Simulation summary

We ran r2SCAN+rVV10 on TmAgGeTe3 [P3m1] and found that its electron effective mass in the lightest direction is 0.64 mₑ, its electron effective mass in the heaviest direction is 0.68 mₑ, its vertical energy gap from the conduction band edge to the next band up is 0.36 eV, its closest approach in energy of the next band to the lowest conduction band in the vicinity of the CBM is 0.33 eV, its magnitude of the exchange splitting of the conduction band edge is 0.00 eV and its mh* along the lightest direction is 0.29 mₑ.